At the PET-MAD-S 1.6 (machine-learned potential) level, trigonal Sn$_{2}$GeSi (P3m1, trigonal) shows a unit cell volume of 225.3 Å³ and a number of formula units Z of 2.